{"compound": "CdSiAsP", "space_group": "I212121", "method": "r²SCAN", "remark": "without LO-TO splitting", "top zone-centre optical mode [1/cm]": 461}
{"compound": "C2CuSc2", "space_group": "C2/m, No. 12", "method": "SG4", "electronic density of states near the Fermi level (within about 0.4 eV) [states/eV per atom]": 0.485}
{"compound": "2H-BaNiO3", "space_group": "P63/mmc", "method": "r²SCAN+U", "percentage change in lattice constant a for a volume change of 1%": 0.37, "axial strain εc (%) at a volume strain of 1%": 0.25}
{"compound": "ScSe2", "space_group": "C2/m, No. 12", "system": "(001) surface plane, 5.2 Å thick layer", "method": "GGA-PBEsol", "computed Eg^dir [eV]": 0.908}
{"compound": "RhSc2Si3", "space_group": "Cm, No. 8", "method": "r²SCAN", "single-crystal elastic constant C44 [GPa]": 71.7, "single-crystal elastic constant C55 [GPa]": 51.0, "single-crystal elastic constant C66 [GPa]": 68.4, "single-crystal elastic constant C15 [GPa]": -0.5, "single-crystal elastic constant C25 [GPa]": 11.1, "single-crystal elastic constant C35 [GPa]": 13.6}
{"compound": "BaF4OTi", "space_group": "Pbcm, No. 57", "method": "HSE", "computed Eg^dir [eV]": 5.19, "computed SOC-corrected band gap [eV]": 5.19}
{"compound": "AsCuMg", "space_group": "P63/mmc, No. 194", "method": "PET-OMAD-S (machine-learned potential)", "elastic tensor component C44 [GPa]": 28.24, "Poisson's ratio from the Hill-averaged bulk and shear moduli": 0.281, "polycrystalline longitudinal sound velocity [km/s]": 4.913, "shear sound speed (polycrystalline) [km/s]": 2.710, "Debye temperature from elastic constants [K]": 350.6}
{"compound": "TmIn3(111)/rhombohedral CuAlO2(11-20) junction, coincidence cell 3", "method": "r²SCAN+rVV10", "remark": "this method failed a lab check: work of separation", "ideal work of separation (W_sep) [J m⁻²]": 1.19}
{"compound": "AgBi2CuO2Se2", "space_group": "P-4m2, No. 115", "method": "HSE06+SOC", "intrinsic Seebeck coefficient along the a axis at 600 K [μV/K]": -331, "intrinsic Seebeck coefficient along the a axis at 900 K [μV/K]": -260, "intrinsic Seebeck coefficient along the c axis at 600 K [μV/K]": -244, "intrinsic Seebeck coefficient along the c axis at 900 K [μV/K]": -145}
{"compound": "Sc4Ni3Si", "space_group": "Pmm2", "method": "r²SCAN", "mean energy for a set of vacant lattice sites [eV]": 1.12}
{"compound": "Au2S4W", "space_group": "I-42m, No. 121", "system": "using the Ag2WS4 cell parameters", "method": "HSE", "computed Eg^dir [eV]": 2.023}
{"compound": "β-OPPrZn", "method": "r²SCAN+SOC", "Seebeck coefficient at zero doping and 900 K with 1/τ(E) ∝ DOS(E) [μV/K]": 499}